stannite-type Cu<sub>2</sub>MgSnS<sub>4</sub>
functional: r²SCAN
remark: signs depend on the cell's orientation
piezoelectric matrix element e<sub>14</sub> (stress-charge form): -0.28 C/m²
piezoelectric matrix element e<sub>36</sub> (stress-charge form): -0.15 C/m²

cubic NH<sub>3</sub> [P2<sub>1</sub>3]
functional: r2SCAN+rVV10 and r2SCAN
remark: signs depend on the cell's orientation
piezoelectric matrix element e<sub>14</sub> (stress-charge form): -0.18 C/m²

monoclinic TeO<sub>2</sub> [C2]
functional: r²SCAN
remark: signs depend on the cell's orientation
piezoelectric matrix element e<sub>14</sub> (stress-charge form): -0.98 C/m²
piezoelectric matrix element e<sub>16</sub> (stress-charge form): -1.34 C/m²
piezoelectric matrix element e<sub>21</sub> (stress-charge form): -1.16 C/m²
piezoelectric matrix element e<sub>22</sub> (stress-charge form): -1.10 C/m²
piezoelectric matrix element e<sub>23</sub> (stress-charge form): -1.24 C/m²
piezoelectric matrix element e<sub>25</sub> (stress-charge form): -0.89 C/m²

triclinic GaPOS<sub>3</sub> [P1]
functional: r²SCAN
remark: signs depend on the cell's orientation
piezoelectric matrix element e<sub>31</sub> (stress-charge form): 0.14 C/m²
piezoelectric matrix element e<sub>32</sub> (stress-charge form): -0.16 C/m²
piezoelectric matrix element e<sub>33</sub> (stress-charge form): -0.03 C/m²
piezoelectric matrix element e<sub>34</sub> (stress-charge form): 0.00 C/m²
piezoelectric matrix element e<sub>35</sub> (stress-charge form): 0.03 C/m²
piezoelectric matrix element e<sub>36</sub> (stress-charge form): 0.17 C/m²

CsVO2(SeO3) [P21]
functional: r²SCAN
remark: signs depend on the cell's orientation
piezoelectric matrix element e<sub>14</sub> (stress-charge form): -0.06 C/m²
piezoelectric matrix element e<sub>16</sub> (stress-charge form): 0.06 C/m²
piezoelectric matrix element e<sub>21</sub> (stress-charge form): 0.01 C/m²
piezoelectric matrix element e<sub>22</sub> (stress-charge form): 0.10 C/m²
piezoelectric matrix element e<sub>23</sub> (stress-charge form): 0.01 C/m²
piezoelectric matrix element e<sub>25</sub> (stress-charge form): 0.09 C/m²

monoclinic AgAlTeSe [Cc]
functional: r2SCAN+rVV10 and r2SCAN
remark: signs depend on the cell's orientation
piezoelectric matrix element e<sub>11</sub> (stress-charge form): -0.02 C/m²
piezoelectric matrix element e<sub>12</sub> (stress-charge form): 0.07 C/m²
piezoelectric matrix element e<sub>13</sub> (stress-charge form): 0.07 C/m²
piezoelectric matrix element e<sub>15</sub> (stress-charge form): -0.21 C/m²
piezoelectric matrix element e<sub>24</sub> (stress-charge form): 0.21 C/m²
piezoelectric matrix element e<sub>26</sub> (stress-charge form): 0.02 C/m²

cubic Rb<sub>3</sub>BiO<sub>3</sub> [P2<sub>1</sub>3]
functional: r²SCAN
remark: signs depend on the cell's orientation
piezoelectric matrix element e<sub>14</sub> (stress-charge form): 0.10 C/m²

tetragonal AgZn<sub>2</sub>GaSe<sub>4</sub> [I-42m]
functional: r²SCAN
remark: signs depend on the cell's orientation
piezoelectric matrix element e<sub>14</sub> (stress-charge form): -0.06 C/m²
piezoelectric matrix element e<sub>36</sub> (stress-charge form): 0.02 C/m²

orthorhombic Nd<sub>3</sub>TaO<sub>7</sub> [C222<sub>1</sub>]
functional: r²SCAN
remark: signs depend on the cell's orientation
piezoelectric matrix element e<sub>14</sub> (stress-charge form): -0.18 C/m²
piezoelectric matrix element e<sub>25</sub> (stress-charge form): 0.04 C/m²
piezoelectric matrix element e<sub>36</sub> (stress-charge form): -0.24 C/m²

cubic NbCoGe [F-43m]
functional: r²SCAN
remark: signs depend on the cell's orientation
piezoelectric matrix element e<sub>14</sub> (stress-charge form): -0.54 C/m²

monoclinic Ba<sub>2</sub>BiO<sub>4</sub> [C2]
functional: r²SCAN
remark: signs depend on the cell's orientation
piezoelectric matrix element e<sub>34</sub> (stress-charge form): 0.04 C/m²
piezoelectric matrix element e<sub>36</sub> (stress-charge form): -0.08 C/m²

triclinic Ba<sub>3</sub>SrSi<sub>8</sub>O<sub>8</sub>N<sub>8</sub> [P1]
functional: r²SCAN
remark: signs depend on the cell's orientation
piezoelectric matrix element e<sub>31</sub> (stress-charge form): -0.02 C/m²
piezoelectric matrix element e<sub>32</sub> (stress-charge form): 0.13 C/m²
piezoelectric matrix element e<sub>33</sub> (stress-charge form): -0.04 C/m²
piezoelectric matrix element e<sub>34</sub> (stress-charge form): 0.05 C/m²
piezoelectric matrix element e<sub>35</sub> (stress-charge form): -0.04 C/m²
piezoelectric matrix element e<sub>36</sub> (stress-charge form): 0.00 C/m²